Compound  Symmetry  System  Method  Remark  Result
BiF3 (bismuth trifluoride)  Pnma, no. 62  at 300 K  DFT-r2SCAN  -  phonon frequency below which 50% of the heat is carried for a grain size of 100 nm 52 cm-1; phonon frequency below which 90% of the heat is carried for a grain size of 100 nm 218 cm-1
Ba3In4Ir4  I-43m, no. 217  -  DFT-r2SCAN  -  Ba-site Vzz -19.3 ×10²¹ V/m²; (Vxx − Vyy)/Vzz at the Ba site 0.00; Ba quadrupolar coupling magnitude 110 MHz; max. NQR freq. (Ba) 55.1 MHz; In-site Vzz -21.3 ×10²¹ V/m²; (Vxx − Vyy)/Vzz at the In site 0.00
parkerite-type Bi2Rh3Se2  -  -  DFT-r2SCAN  -  Se-site Vzz 8.08 ×10²¹ V/m²; (Vxx − Vyy)/Vzz at the Se site 0.71
2H-tungsten diselenide  P6_3/mmc, no. 194  (V_W + Ta_W) complex  DFT-HSE06  -  binding energy (isolated defects minus complex) for (Ta_W–V_W)^{0} from Ta_W^{1-} + V_W^{0} + h⁺ 0.66 eV; binding energy (isolated defects minus complex) for (Ta_W–V_W)^{1-} from Ta_W^{1-} + V_W^{0} 0.33 eV; binding energy (isolated defects minus complex) for (Ta_W–V_W)^{2-} from Ta_W^{1-} + V_W^{1-} -0.08 eV
CuO20Ru4Sr10  I4/m, no. 87  -  r²SCAN+U  -  net magnetization 0.0 μ_B/atom
CuTe2Y3  C2/m, no. 12  -  r²SCAN+rVV10  -  real part of the dielectric function at 633 nm 2.5; imaginary relative permittivity (2nk) at 633 nm 5.6
K2LiO4V  C2/m, no. 12  -  GW (G0W0 from r²SCAN)  -  calculated VBM–CBM gap 7.0 eV
BiInMg2O6  R3, no. 146  electrons in the conduction band  r²SCAN with spin–orbit coupling  -  thermoelectric power (TEP) at 600 K with doping of 1e+18 per cubic centimetre -453 μV K⁻¹; thermoelectric power (TEP) at 600 K with doping of 1e+19 per cubic centimetre -259 μV K⁻¹; thermoelectric power (TEP) at 600 K with doping of 1e+20 per cubic centimetre -99 μV K⁻¹
CrIn2N3Y6  C2/m, no. 12  -  MACE-MPA-0 (machine-learned potential)  -  formation energy from the elements -0.9 eV per atom
Sr2NiPtO6  P21/c  -  r²SCAN+U  -  average Bader charge of Sr 1.64 e; average Bader charge of Ni 1.41 e; average Bader charge of Pt 1.93 e; average Bader charge of O -1.10 e
Mg6Pd5Zn  Immm, no. 71  -  DFT-r2SCAN  -  bare plasma frequency ωpl 6.44 eV; √⟨v_F²⟩ 8.76 ×10⁵ m/s; electrical resistivity times electron MFP 11.1 ×10⁻¹⁶ Ω m²; lowest plasma frequency ωp 6.07 eV; maximum plasma energy ħω_p 7.04 eV; ρ × λ (best axis) 9.75 ×10⁻¹⁶ Ω m²
LaRu2B6  Immm  -  DFT-r2SCAN  -  shear modulus 140 GPa; elastic modulus (E) 352 GPa; Poisson's ratio 0.26; ρ_calc 7.26 g/cm³; K 242 GPa; universal anisotropy factor AU 0.30
CuGe2Ti(001) surface  P4/nmm, no. 129  outermost layer 2 Ge, subsurface Ti and, on the other side, outermost layer Ti, subsurface Ge  DFT-r2SCAN  -  mean surface excess energy per unit area 1.57 J m⁻²; mean direction-averaged surface stress (tensile positive) 0.7 N/m
BPt6SbSr2  R-3m, no. 166  -  DFT-r2SCAN  -  (Vxx − Vyy)/Vzz at the Sb site 0.00; Sb quadrupolar coupling magnitude 148 MHz; max. NQR freq. (Sb) 44.4 MHz
Cr2GaC (chromium gallium carbide)  R-3m, no. 166  -  DFT-r2SCAN  -  maximum sphere-projected spin moment 1.88 Bohr magnetons
BaS4Y2  Pnma, no. 62  -  DFT-r2SCAN  -  bulk modulus 64 GPa
LaNi2P2Zr  P-3m1, no. 164  -  DFT-r2SCAN  metallic, and in good metals electrons carry most of the heat  B/G 1.95; speed of longitudinal sound waves 6.02 km s⁻¹; transverse elastic wave velocity vt 3.32 km s⁻¹; mean sound velocity vm 3.70 km s⁻¹; θD 429 K; minimum lattice thermal conductivity 1.1 W m-1 K-1
Al4As2BiN  I-4, no. 82  -  DFT-PBEsol  -  lowest zone-center optical phonon frequency (negative if imaginary) 79.51 cm-1
Nb14PtRu  Cmmm, no. 65  -  DFT-r2SCAN  -  reflectivity at 450 nm 58 %; reflectivity at 550 nm 64 %; reflectivity at 633 nm 67 %; reflectivity at 650 nm 67 %
MgP2O6 (magnesium metaphosphate)  C2/c, no. 15  S_O, site 8f at 0.08 0.11 0.15  DFT-HSE06  -  trap level Et − Ev (1+/0) 0.73 eV; donor ionization energy (1+/0) 7.01 eV
Ba4Ge3O10  I4/mmm, no. 139  on the lattice of Ba4Sn3O10  DFT-HSE06  -  calculated VBM–CBM gap 1.2 eV
beta-cadmium orthotellurate  -  holes  r²SCAN with spin–orbit coupling  The undoped crystal's own electrons and holes change the coefficient by 10 μV/K or more up to 10¹⁸ per cm³ at 900 K, and the second set's often at heavier doping and lower temperature too. Those values hang on the gap, and on giving electrons and holes the same relaxation time. r2SCAN usually makes a gap too narrow. HSE06 gives these bands a gap of 2.44 eV  thermoelectric power (TEP) at 600 K with doping of 1e+18 per cubic centimetre 824 μV K⁻¹; thermoelectric power (TEP) at 600 K with doping of 1e+19 per cubic centimetre 625 μV K⁻¹; thermoelectric power (TEP) at 600 K with doping of 1e+20 per cubic centimetre 427 μV K⁻¹; thermoelectric power (TEP) at 600 K with doping of 1e+21 per cubic centimetre 229 μV K⁻¹
AsO5Sb  P2_12_12_1, no. 19  -  DFT-r2SCAN  -  phonon cut-off frequency ν_max 959 cm-1; highest LO phonon frequency at Γ 959 cm-1; mean vibrational frequency 427 cm-1; Debye temp. (from avg. phonon frequency) 818 K; max. phononic bandgap width 155 cm-1; E_ZPE 79.3 meV/atom
BiIn2IrO8(010) surface  Cmmm, no. 65  outermost layer 2 O, subsurface BiIn2IrO4, from the bulk band edges  DFT-r2SCAN  -  surface electron affinity 6.1 eV